DFT results

formula & space group & system & method & remark & result \\
\hline
Rb3Pd2H5 & Immm & - & r2SCAN+rVV10 & - & E$_{form}$ -0.24 eV/atom \\
SrCdSnSe$_4$ & Ama2, #40 & - & Boltzmann equation in r2SCAN+rVV10 & - & orientation-averaged phonon thermal conductivity at room temperature from r²SCAN Boltzmann transport calculations 1.01 W/(m·K) \\
UTiO$_5$ & Pbcm, #57 & - & HSE06+D3 & - & volume 12.9 Å³/atom \\
Ti$_4$CN$_3$ & Cmmm, #65 & biaxial ε$_∥$ = +1%, (100) plane & DFT-PBE & - & theoretical energy gap 0.00 eV \\
HfMoO$_4$(TeO$_3$) & P$\bar{1}$, #2 & - & r2SCAN+D4 & - & exfoliation energy 17.7 meV Å⁻² \\
antifluorite Li2S & Fm-3m & - & GW (G₀W₀@PBE) & - & theoretical energy gap 5.07 eV \\
ZrOs & Pm$\bar{3}$m, #221 & - & DFT-r2SCAN & - & r2SCAN resistivity of a square wire of width 8 nm at room temperature 24.8 μΩ·cm \\
400 nm Ga$_{18}$In$_{18}$N$_{36}$ layer (doping level 3E16/cm³) containing Ca impurities & - & - & VASP (PBE+U) & - & trap energy measured from the top of the valence band 0.5029 eV; open-circuit voltage 1.30 V; log10 of the dark current density -20.1 A/cm² \\
beta-Ti$_6$Sn$_5$ & - & - & r2SCAN+rVV10 & the magnetic order is undecided & largest atomic magnetic moment 0.38 Bohr magnetons; J$_s$ 0.00 T; magnitude of the spin polarization at the Fermi level 0.0 %; energy of the lowest non-ferromagnetic order relative to the ferromagnetic state -1 meV per magnetic atom \\
MgZrF6 & Fm-3m & - & the RPA on the volume (on PBEsol's orbitals) & - & V$_{RPA}$ 15.92 Å³/atom \\
W$_4$Se$_7$S & R3m, #160 & two-dimensional structure, 2-layer slab & PET-OMAD-S+D3(BJ) (machine-learned potential) & - & energy of cleavage 0.94 J/m^2 \\
NiAlSi$_2$ & R$\bar{3}$m, #166 & - & r2SCAN+rVV10 & - & current spin polarization P (majority minus minority) 0.0 %; √⟨v_F²⟩ 6.91 10⁵ m/s; lowest Drude plasma frequency in any crystal direction 0.13 eV; resistivity × mean free path (ρλ) 21.0 10⁻¹⁶ Ω m²; ρ$_{0λ}$ along the optimal transport axis 14.0 10⁻¹⁶ Ω m²; ħω_p (largest principal component) 5.04 eV \\